DFT results

Crystal & Symmetry & Functional & Result \\
\hline
hexagonal FeTa₃S₆ & P6₃22 & r2SCAN & cell volume (Z = 2) 355.0 Å³ \\
orthorhombic Mn₃B₄ & Immm & vdW-DF-cx & cell volume 109.6 Å³; number of formula units Z 2; volume per atom 7.830 Å³ \\